First-principles data

WCr2, (10-10) film, about 8 Å thick / HSE / density of states within about 0.2 eV of the Fermi level: 0.602 states/eV per atom
NbS2 (space group R-3m), -1% uniaxial strain along [11-20] / HISS / density of states within about 0.2 eV of the Fermi level: 0.490 states/eV per atom / mean Fermi velocity: 5.421 10⁵ m/s
In2Ag2MgSr (space group P-3m1), [1-100]–[0001] shear strain: +1.5% / GGA-PBEsol / density of states within about 0.2 eV of the Fermi level: 0.428 states/eV per atom / energy relative to the unstrained cell: 0.285 meV/atom / shear stress: 0.260 GPa
SnNi3 (space group P63/mmc), (0001) biaxial strain, ε_∥ = +1.6%, ε_⊥ = 0 / vdW-DF3-opt1 / density of states within about 0.2 eV of the Fermi level: 0.627 states/eV per atom / energy relative to the unstrained cell: 7.493 meV/atom / mean in-plane stress, positive in tension: 6.084 GPa
Sn4PbSi3 (space group Amm2) / v2-sregTM / density of states within about 0.2 eV of the Fermi level: 0.084 states/eV per atom
CaCu4Tl (space group F-43m) / LDA / density of states within about 0.2 eV of the Fermi level: 0.481 states/eV per atom
Ti2N (space group P-3m1), +2.4% shear strain between [11-20] and [1-100] / HSE03 / density of states within about 0.2 eV of the Fermi level: 0.767 states/eV per atom / mean Fermi velocity: 2.799 10⁵ m/s / energy relative to the unstrained cell: 3.800 meV/atom / shear stress: 4.102 GPa
Co2RhIrMo4 (space group P4/mmm) / GGA-PBEsol / density of states within about 0.2 eV of the Fermi level: 0.582 states/eV per atom / shear modulus (Hill average): 149.2 GPa / Young's modulus (Hill average): 383.7 GPa / elastic constant C11: 406.0 GPa / elastic constant C12: 270.8 GPa / elastic constant C13: 211.1 GPa
Cu2NiTi (space group P4/nmm) / LDA / density of states within about 0.2 eV of the Fermi level: 0.529 states/eV per atom
IrFeSi2 (space group P4/mmm) / r2SCAN+SOC / density of states within about 0.2 eV of the Fermi level: 0.409 states/eV per atom
dimanganese nitride (space group P63/mmc), pressure: 6 GPa / HSE / density of states within about 0.2 eV of the Fermi level: 0.488 states/eV per atom
HfPdSb (space group P-62m) / GGA-PBEsol / density of states within about 0.2 eV of the Fermi level: 0.744 states/eV per atom
(110) InNb5 surface (space group P4/mmm), film thickness 4.8 Å / HSEsol+SOC / density of states within about 0.2 eV of the Fermi level: 1.099 states/eV per atom
Mo2Ti3Nb4 (space group P-3m1) / HISS / density of states within about 0.2 eV of the Fermi level: 0.827 states/eV per atom
Zr2B3 (space group Cmcm), +2% strain applied along the [001] axis / HSE / density of states within about 0.2 eV of the Fermi level: 0.246 states/eV per atom / energy relative to the unstrained cell: 6.795 meV/atom / uniaxial stress, positive in tension: 9.544 GPa
Na3HgF6 (space group R3) / BLYP (remark: doubtful: the average over energy may be far from the value at the Fermi level itself, and can even change the other way) / density of states within about 0.2 eV of the Fermi level: 1.040 states/eV per atom
(101) GaRuSr surface (space group P4/nmm), film thickness 7.5 Å / GGA-PBEsol (remark: doubtful) / density of states within about 0.2 eV of the Fermi level: 0.537 states/eV per atom
(100) BiTi2 surface (space group I4/mmm), film thickness 6.1 Å / HSE / density of states within about 0.2 eV of the Fermi level: 0.667 states/eV per atom
Pd3W (space group I4/mmm) / GGA-PBEsol / density of states within about 0.2 eV of the Fermi level: 0.654 states/eV per atom / mean Fermi velocity: 3.932 10⁵ m/s
ScCaSeS (space group R3m), lattice parameters set to CaYSeS values / GGA-PBEsol / density of states within about 0.2 eV of the Fermi level: 0.498 states/eV per atom / mean Fermi velocity: 4.316 10⁵ m/s
Cu4Ni3Fe (space group I4/mmm), pressure: 15 GPa / GAM / density of states within about 0.2 eV of the Fermi level: 0.871 states/eV per atom / spin polarisation near the Fermi level: -45.55 % / largest spin moment on one atom: 2.971 μB
TaHfB4 (space group Pmmm), lattice parameters set to HfZrB4 values / optB88-vdW / density of states within about 0.2 eV of the Fermi level: 0.266 states/eV per atom
In3MgBa (space group I-4m2), pressure: 3 GPa / HSEsol / density of states within about 0.2 eV of the Fermi level: 0.247 states/eV per atom
InFe6Si (space group R-3m), non-spin-polarized / TASK / density of states within about 0.2 eV of the Fermi level: 1.752 states/eV per atom
trigonal BaSi2 (space group P-3m1), +1.5% biaxial strain in the (10-10) plane / r²SCAN / density of states within about 0.2 eV of the Fermi level: 0.266 states/eV per atom / mean Fermi velocity: 5.582 10⁵ m/s / energy relative to the unstrained cell: 3.237 meV/atom / mean in-plane stress, positive in tension: 1.427 GPa
NbRu3Co2Al4 (space group P4mm) / r²SCAN / density of states within about 0.2 eV of the Fermi level: 0.486 states/eV per atom / shear modulus (Hill average): 108.9 GPa / Young's modulus (Hill average): 277.9 GPa / elastic constant C11: 334.3 GPa / elastic constant C12: 130.2 GPa / elastic constant C13: 142.6 GPa
ordered Ta0.5Nb0.5W (space group Imm2) / r²SCAN / density of states within about 0.2 eV of the Fermi level: 0.658 states/eV per atom / mean Fermi velocity: 5.896 10⁵ m/s / Drude plasma energy (mean over directions): 6.824 eV / resistivity times mean free path, ρλ (mean over directions): 7.869 10⁻¹⁶ Ω m²
ZnIr3 (space group P4/mmm) / vdW-DF-cx / density of states within about 0.2 eV of the Fermi level: 0.690 states/eV per atom / mean Fermi velocity: 5.084 10⁵ m/s
Zr4N3 (space group R-3m) / r²SCAN / density of states within about 0.2 eV of the Fermi level: 0.526 states/eV per atom
AlGa2NAs2 (space group Cm) / LDA / density of states within about 0.2 eV of the Fermi level: 0.032 states/eV per atom
L12 YPd3 (space group Pm-3m), (111) surface, 11.7 Å film / sX-LDA / density of states within about 0.2 eV of the Fermi level: 0.283 states/eV per atom
purple plague (AuAl2) (space group Fm-3m), (311) surface, 16.3 Å film / HSE / density of states within about 0.2 eV of the Fermi level: 0.345 states/eV per atom